Calculated properties

GGA-PBEsol predicts that Hf2Ni2AlSb [I-42d] has a unit cell volume (24 atoms) of 421.8 Å³.
r²SCAN gives GaAu14Mg [P4/mmm] a volume of the conventional unit cell of 277.8 Å³ and a number of formula units Z of 1.
r²SCAN gives Zn3HgSe4 [P3m1] a conventional cell volume of 194.2 Å³ and a number of formula units Z of 1.
vdW-DF2 gives Ga4As2BiP [I-4] a unit-cell volume (Z = 2) of 440.1 Å³.
r²SCAN gives HgMg5O6 [C2/m] a conventional cell volume (Z = 2) of 246.5 Å³.
r²SCAN predicts that GaTi3N2 [P63/mmc] has a unit cell volume of 141.0 Å³ and a number of formula units Z of 2.
GGA-PBEsol predicts that Ge2Sn2S3Se [Pm] has a volume of the conventional unit cell of 177.1 Å³ and a number of atoms in the cell of 8.
r²SCAN predicts that Al2VNb [I4/mmm] has a cell volume V of 124.1 Å³, a number of formula units Z of 2 and a volume per atom of 15.51 Å³.